{"formula": "Fe7Pt", "sg": "Cmmm", "xc": "GGA-PBEsol", "volume of the conventional unit cell [Å³]": 187.6, "number of formula units Z": 2}